Th3P4-type La$_{3}$Te$_{4}$ by r²SCAN+rVV10 -> magnetic moment 0.00 μB per formula unit
BiInSe$_{2}$ (space group R$\bar{3}$m) by r²SCAN+rVV10 -> magnetic moment 0.00 μB per formula unit
BaWSiN$_{4}$ (space group P6$_{3}$) by r2SCAN -> magnetic moment 0.00 μB per formula unit
CaMoO$_{3}$ (space group Pnma) by HSE06 -> magnetic moment 0.00 μB per formula unit
Ga2GeS5 (space group Cm) by r2SCAN -> magnetic moment 0.00 μB per formula unit
CoAlSi (space group F-43m) by r²SCAN+rVV10 -> magnetic moment 0.00 μB per formula unit
CuIn$_{2}$GeO$_{6}$ (space group Pnma) by r2SCAN -> magnetic moment 0.00 μB per formula unit
CsCe$_{2}$Se$_{5}$ (space group Cmcm) by r²SCAN+rVV10 -> magnetic moment 0.1 μB per formula unit
Pd$_{3}$Te$_{2}$ (space group P2$_{1}$/m) by r2SCAN -> magnetic moment 0.00 μB per formula unit
K$_{2}$Ir$_{5}$In$_{2}$Sn$_{8}$ (space group P$\bar{3}$m1) by r²SCAN+rVV10 -> magnetic moment 0.00 μB per formula unit
CoPd (space group P$\bar{6}$m2) by GAM -> magnetic moment 2.20 μB per formula unit
Sc2Fe3Ga4 (space group Fmmm) by r2SCAN -> magnetic moment 5.18 μB per formula unit
W2VSe4Te2 (space group P3m1) by rVV10 -> magnetic moment 0.95 μB per formula unit
Co$_{4}$Rh (space group I4/m) by PBEsol -> magnetic moment 7.52 μB per formula unit
CrCoAs$_{2}$ (space group P$\bar{3}$m1) by r2SCAN -> magnetic moment 3.30 μB per formula unit
lithium hexafluorogermanate (space group P4$_{2}$/mnm) by r²SCAN+rVV10 -> magnetic moment 0.00 μB per formula unit
Ca2MnO2(OH)3 (space group P-1) by HSE06 -> magnetic moment 0.00 μB per formula unit
CoNiSbI (space group P3m1) by PW91 (remark: another spin order may be lower) -> magnetic moment 2.21 μB per formula unit
LiLa2RuAs (space group R3m) by r2SCAN -> magnetic moment 0.00 μB per formula unit
InAlTe$_{2}$ (space group I4/mcm) by r²SCAN+rVV10 -> magnetic moment 0.00 μB per formula unit
CsHBr$_{4}$ (space group Cm) by r2SCAN -> magnetic moment 0.00 μB per formula unit
Ta$_{2}$MnAl$_{3}$ (space group P6$_{3}$/mmc) by r2SCAN -> magnetic moment 0.00 μB per formula unit
Ru$_{2}$Ir$_{2}$Co$_{5}$Pt (space group C2/m) by r2SCAN (remark: another spin order may be lower) -> magnetic moment 11.81 μB per formula unit
Pd$_{2}$AuSn$_{2}$ (space group P3m1) by r2SCAN -> magnetic moment 0.00 μB per formula unit